formula & symmetry & method & remark & result \\
\hline
BeGePAs & I2_12_12_1 & PET-MAD-S 1.6 (machine-learned potential) & - & unit cell volume (16 atoms) 299.4 Å³; volume per atom 18.71 Å³ \\
La3MnO7 & Cmcm & DFT (r2SCAN) & - & unit cell volume (44 atoms) 610.3 Å³ \\
TaNbCN & Pmm2 & DFT (PBE) & - & unit cell volume 89.96 Å³; number of atoms in the cell 8 \\
TaW2 & Cmcm & DFT (r2SCAN) & - & unit cell volume 197.6 Å³; number of atoms in the cell 12 \\
tungstenite (WS2) & P6_3/mmc & GFN1-xTB (tight binding) & doubtful: it relaxed to a cell whose proportions differ from the given one's by over 8% & unit cell volume (6 atoms) 102.5 Å³ \\
Ni2GaAl2 & P3m1 & DFT (PBEsol) & - & unit cell volume 67.13 Å³; number of atoms in the cell 5; volume per atom 13.43 Å³ \\
Fe5Mn3Pt2 & R-3m & DFT (PBE) & - & unit cell volume (hexagonal axes) 376.2 Å³; number of atoms in the cell 30 \\
Re3BeAlSi4 & P1 & DFT (r2SCAN) & - & unit cell volume 113.9 Å³; number of atoms in the cell 9 \\
Ti8ZnC4 & I4/m & GFN1-xTB (tight binding) & - & unit cell volume (26 atoms) 324.3 Å³; volume per atom 12.47 Å³ \\
SrMn2O4 & P-1 & r2SCAN+U+rVV10 & - & unit cell volume (7 atoms) 96.53 Å³ \\
CsInNpF6 & P312 & r2SCAN+U & - & unit cell volume 225.1 Å³; number of formula units Z 1 \\
AgInTe2 & P4/mmm & PET-MAD-S 1.6 (machine-learned potential) & - & unit cell volume (Z = 1) 109.2 Å³; volume per atom 27.29 Å³ \\
TaZr2 & Cmmm & PET-OMat-S (machine-learned potential) & - & unit cell volume 254.0 Å³; number of atoms in the cell 12; volume per atom 21.17 Å³ \\
CoTiN2 & P3m1 & DFT (r2SCAN) & - & unit cell volume (Z = 1) 38.87 Å³ \\
Ti & P6/mmm & EAM (force field) & - & unit cell volume 54.32 Å³; number of atoms in the cell 3; volume per atom 18.11 Å³ \\
paratellurite (TeO2) & - & r2SCAN+rVV10 & - & unit cell volume (12 atoms) 174.8 Å³ \\